DFT results

We ran PET-MAD-S 1.6 (machine-learned potential) on K$_4$OBr$_2$ (I4/mmm, no. 139) (ε_[110] = +3%, uniaxial) and found that its E$_{strain}$ is 1.693 meV/atom and its uniaxial stress (tension positive) is 0.592 GPa.